Calculated properties

- BiCu6Se6 (space group Pnma): r2SCAN meta-GGA g(EF) 0.29 per eV per atom
- Ta2RhGa3 (space group P63/mmc): r2SCAN meta-GGA smallest gallium–gallium separation d_min 2.48 angstrom, nearest-neighbour bond length d(Rh–Ga) 2.51 angstrom, smallest tantalum–tantalum separation d_min 2.86 angstrom
- CaCdLaAg (space group P4mm): HSE06 hybrid DFT elastic Debye temperature θD 193.7 K
- hexagonal Al2B6Zr (space group #191): r2SCAN meta-GGA product of resistivity and electron mean free path along the least favourable axis 20.1 ×10⁻¹⁶ Ω m²
- Ccce AuSn4(010) on I4/mmm Na4OI2(001): r2SCAN+rVV10 d_min (film–substrate) 3.22 angstrom, interface dipole potential 0.18 eV
- triclinic MnC4H4O4·4H2O (space group #2): r2SCAN+U+rVV10 magnetization M 0.20 μB per atom
- cobalt monoselenide, sheet, two layers, turned 180°, Se over Se: r2SCAN+rVV10 DOS within ~0.2 eV of EF 0.917 states/eV per atom, interlayer binding energy of the bilayer 0.301 J/m²
- Ba2Au (space group Fd-3m): SevenNet-0 (machine-learned potential) atomic volume 53.5 Å3/atom
- tetragonal As2Rb2Zr (space group #115): r2SCAN, of the electrons alone, at long wavelengths optical birefringence 0.685, index of refraction 2.770
- tetragonal Ga2Ta3 (space group #127): HSE06 + SOC intrinsic thermopower at 300 K with a scattering rate proportional to the density of states 7 μV/K, intrinsic thermopower at 600 K with a scattering rate proportional to the density of states 10 μV/K, intrinsic thermopower at 900 K with a scattering rate proportional to the density of states 10 μV/K
- rhombohedral C3H12AlN (space group #160), at 3 GPa: DFT-LDA (remark: doubtful) direction-averaged hole mass mh (harmonic mean) 2.696 m0
- NbMn2B4 (space group Immm): r2SCAN, with independent particles extinction coefficient k of the film at 365 nm 2.27, optical constant n of the film at a wavelength of 365 nm 2.73